Calculated properties

In3MgBa [#107]
functional: DFT-r2SCAN
cell volume per atom: 29.7 Å^3/atom

rock-salt ScN [Fm-3m], Sc vacancy, in the growth that favours it most
functional: r2SCAN with HSE06 band edges
remark: further charges may be stable
formation energy at the VBM for charge state +3: 6.43 eV
formation energy at the VBM for charge state +2: 7.02 eV
formation energy at the VBM for charge state +1: 7.59 eV
formation energy at the VBM for charge state -3: 7.16 eV

double perovskite ScBa2SbO6, Mn at the Sc position (Mn_{Sc})
functional: DFT-HSE06
E(0/1+) - E_VBM: 1.18 eV
E_CBM - E(0/1+): 4.17 eV
E(1-/0) - E_VBM: 1.90 eV
E_CBM - E(1-/0): 3.44 eV
E(3-/1-) - E_VBM: 4.63 eV
E_CBM - E(3-/1-): 0.72 eV

CeFe3(BO3)4 [R32]
functional: r2SCAN+U shifted to the HSE06 gap
calculated absorption edge offset above Eg: 0.01 eV
photon energy hν at the 10 per micron onset of direct absorption: 4.61 eV
α at 589 nm (direct transitions only): 0.00 per μm
ideal solar cell efficiency for a 0.5 μm thick absorber with direct absorption only: 6.0 %

Y6Mg23Sn [Fm-3m]
functional: DFT-r2SCAN
R at λ = 450 nm: 67 %
R at λ = 550 nm: 66 %
R at λ = 633 nm: 62 %
R at λ = 650 nm: 61 %

ReCdBa2O6 [#225]
functional: DFT-r2SCAN
energy above the ground-state hull: 0.0 meV per atom
crystal binding energy relative to isolated atoms: 5.31 eV/atom
density: 7.66 g cm⁻³
E_form (SOC): -2.332 eV/atom

V3TlO8 [#11]
functional: DFT-r2SCAN
B/G: 2.12
longitudinal speed of sound: 3.25 km s⁻¹
transverse wave speed cT: 1.75 km s⁻¹
average speed of sound: 1.95 km s⁻¹
Debye characteristic temperature: 243 K
minimum lattice thermal conductivity: 0.66 W/(m·K)

MgTb2Ge2 [#127], conduction-band electrons
functional: r2SCAN + spin-orbit coupling
remark: The undoped crystal's own electrons and holes change the coefficient by 10 μV/K or more up to 10²¹ per cm³ at 300 K, up to 10²¹ at 600 K and up to 10²¹ at 900 K, and the second set's often at heavier doping and lower temperature too. Those values, of which some even have their sign reversed, hang on the overlap, and on giving electrons and holes the same relaxation time. r2SCAN can close a real gap. In the DFT code and without spin-orbit coupling, HSE06 gives these bands no gap
thermoelectric power (TEP) at 900 K with doping of 1e+18 per cubic centimetre: 6 μV K⁻¹
thermoelectric power (TEP) at 900 K with doping of 1e+19 per cubic centimetre: 6 μV K⁻¹
thermoelectric power (TEP) at 900 K with doping of 1e+20 per cubic centimetre: 6 μV K⁻¹
thermoelectric power (TEP) at 900 K with doping of 1e+21 per cubic centimetre: 7 μV K⁻¹

Pt9Ni2Mg [#123]
functional: DFT-r2SCAN
plasma frequency ωp: 4.17 eV
Fermi velocity vF (rms): 3.09 ×10⁵ m/s
resistivity–mean free path product (ρλ): 9.63 ×10⁻¹⁶ Ω m²
plasma frequency along the direction where it is lowest: 3.54 eV
max. plasma freq.: 4.45 eV
resistivity scaling figure of merit ρλ for the best axis: 8.43 ×10⁻¹⁶ Ω m²

PtRuO4 [I41md]
functional: DFT-r2SCAN
mean Ru spin magnetic moment including the spin polarization it induces: 1.62 Bohr magnetons

InGeSe [#166], carriers: both
functional: HSE06 with spin-orbit coupling where it matters, at 300 K
HSE06 electron DOS mass: 0.08 mₑ
m*_DOS,h (HSE06): 0.42 mₑ

Ti2V3Al3 [Pmmm]
functional: DFT-r2SCAN
bulk modulus: 119 GPa

Cu3W2Ti2 [#156]
functional: DFT-r2SCAN
cell volume per atom: 14.0 Å^3/atom

CuBr [P63/mmc]
functional: DFT-r2SCAN
energy above the ground-state hull: 91 meV per atom
crystal binding energy relative to isolated atoms: 2.90 eV/atom
density: 5.35 g cm⁻³
experimental value: CuBr (F-43m): cohesive energy = 557 kJ/mol (heats of formation), density = 5.1 g/cm³

BiO(NO3) [Pcca], Cl on O's site, site 4c at 0 0.51 0.25
functional: DFT-HSE06
remark: further charges may be stable
E(1-/1+) - E_VBM: 2.29 eV
E_CBM - E(1-/1+): 1.81 eV

ZnRh6V [#123]
functional: DFT-r2SCAN
average V Bader charge: 1.32 e
average Rh Bader charge: -0.30 e
average Zn Bader charge: 0.50 e

(001) NiScSi surface [#62], Sc-terminated, with Si beneath
functional: DFT-r2SCAN
mean of the two principal surface stresses (tension positive): 1.4 N/m

ScNi3P2 [C2/m]
functional: DFT-r2SCAN
ε″ (interband, 0.5 eV): 49
ε″ (interband, 0.75 eV): 42
ε″ (interband, 1 eV): 37
ε″ (interband, 1.25 eV): 26
ε″ (interband, 1.5 eV): 21
ε″ (interband, 2 eV): 18

olivine-type Ca2SiSe4, Ca-site vacancy (V_{Ca}), Wyck. 4c, x/a = 0.23, y/b = 0.25, z/c = 0.48
functional: r2SCAN+rVV10 with HSE06 band edges
E(2-/1-) - E_VBM: 1.49 eV
E_CBM - E(2-/1-): 1.96 eV

GdCN2F [#63], same cell size and shape as LaCN2F
functional: DFT-PBEsol
magnetization M: 1.40 μ_B/atom

orthorhombic calcium hafnate [#62], temp. 300 K
functional: DFT-r2SCAN
phonon thermal conductivity in the a direction inside one 100 nm grain: 3.3 W/(m·K)
b-axis lattice thermal conductivity of a single 100 nm grain: 3.7 W/(m·K)
κL along c in a single 100 nm grain: 3.5 W/(m·K)

BeAs2 [#15]
functional: DFT-r2SCAN
second-order elastic constant C46: 0.0 GPa

V2Hf2O9 [#64]
functional: derived from HSE06, and from the study of self-trapping (r2SCAN, with the carrier's self-interaction removed), with any spin-orbit correction
calculated self-trapped electron level above the VBM (any SOC correction included in the gap): 2.49 eV

W2Sc2Si2C [#12]
functional: DFT-r2SCAN
plasma frequency ωp: 2.69 eV
Fermi velocity vF (rms): 4.49 ×10⁵ m/s
resistivity–mean free path product (ρλ): 33.2 ×10⁻¹⁶ Ω m²
plasma frequency along the direction where it is lowest: 2.36 eV
max. plasma freq.: 3.11 eV
resistivity scaling figure of merit ρλ for the best axis: 25.7 ×10⁻¹⁶ Ω m²